r2SCAN meta-GGA predicts that Ga3RhBa in No. 107 has a volume of the unit cell (10 atoms) of 215.6 Å³.
r2SCAN meta-GGA gives Ba3HfSb2O9 in P3m1 a unit cell volume of 226.8 Å³ and a number of atoms in the cell of 15.